Simulation summary

[r2SCAN+rVV10] barium zinc antimonide BaZnSb2 in I4/mmm: cell volume (16 atoms) = 475.5 Å³, volume per atom = 29.72 Å³
[r2SCANh] sodium silver gallium selenide NaAgGa2Se4 in I-4: cell volume = 409.4 Å³, number of atoms in the cell = 16